First-principles data

[r2SCAN + spin-orbit coupling] LaAl₃O₆ [C2/c], mobile electrons: Seebeck coefficient at 300 K (doping 1e+18 per cm³) = -399 μV/K, Seebeck coefficient at 300 K (doping 1e+19 per cm³) = -209 μV/K, Seebeck coefficient at 300 K (doping 1e+20 per cm³) = -66 μV/K
[HSE06] SmMgIn [P-62m], hole carriers: Seebeck coefficient at 300 K (doping 1e+18 per cm³) = -11 μV/K, Seebeck coefficient at 300 K (doping 1e+19 per cm³) = -11 μV/K, Seebeck coefficient at 300 K (doping 1e+20 per cm³) = -10 μV/K, Seebeck coefficient at 300 K (doping 1e+21 per cm³) = 19 μV/K
[r2SCAN + spin-orbit coupling] Sr₆TiO₈ [Fm-3m], mobile electrons: Seebeck coefficient at 300 K (doping 1e+18 per cm³) = -630 μV/K, Seebeck coefficient at 300 K (doping 1e+19 per cm³) = -436 μV/K, Seebeck coefficient at 300 K (doping 1e+20 per cm³) = -260 μV/K, Seebeck coefficient at 300 K (doping 1e+21 per cm³) = -114 μV/K
[HSE06 + spin-orbit coupling] LuNbO4 [C2/m], electrons: Seebeck coefficient at 300 K (doping 1e+18 per cm³) = -529 μV/K, Seebeck coefficient at 300 K (doping 1e+19 per cm³) = -332 μV/K, Seebeck coefficient at 300 K (doping 1e+20 per cm³) = -153 μV/K, Seebeck coefficient at 300 K (doping 1e+21 per cm³) = -43 μV/K